{"formula": "glassy HfSiO4", "case": "bismuth-on-hafnium substitution", "xc": "DFT-HSE06", "remark": "this method failed its lab check; a learned potential made the glass", "standard deviation over sites of the transition level above valence band (+1/0) [eV]": 0.41, "standard deviation over sites of the transition level above valence band (0/-1) [eV]": 0.06, "standard deviation over sites of the transition level above valence band (-1/-2) [eV]": 0.43, "standard deviation over sites of the transition level above valence band (+1/-1) [eV]": 0.20}
{"formula": "glassy La2O3", "case": "magnesium interstitial", "xc": "DFT-HSE06", "remark": "this method failed its lab check; a learned potential made the glass", "standard deviation over sites of the transition level above valence band (+2/+1) [eV]": 0.18, "standard deviation over sites of the transition level above valence band (+1/0) [eV]": 0.30, "standard deviation over sites of the transition level above valence band (+2/0) [eV]": 0.12}
{"formula": "glassy SiO2", "case": "cadmium-on-silicon substitution", "xc": "DFT-HSE06", "remark": "this method failed its lab check; a learned potential made the glass; HSE06 spreads holes too much in silica", "standard deviation over sites of the transition level above valence band (0/-1) [eV]": 0.31, "standard deviation over sites of the transition level above valence band (-1/-2) [eV]": 0.33}
{"formula": "glassy LaAlO3", "case": "gallium-on-lanthanum substitution", "xc": "DFT-HSE06", "remark": "this method failed its lab check; a learned potential made the glass", "standard deviation over sites of the transition level above valence band (0/-1) [eV]": 0.27, "standard deviation over sites of the transition level above valence band (-1/-2) [eV]": 0.16, "standard deviation over sites of the transition level above valence band (0/-2) [eV]": 0.18}
{"formula": "glassy Al3NO3", "case": "fluorine-on-oxygen substitution", "xc": "DFT-HSE06", "remark": "this method failed its lab check in oxides; a learned potential made the glass", "standard deviation over sites of the transition level above valence band (0/-1) [eV]": 0.32}